At the HSE06 level, a (10-1)-oriented surface of double perovskite Sr2GdRuO6 (terminated by O over O and O, from the bulk band edges) shows a surface IP of 6.15 eV.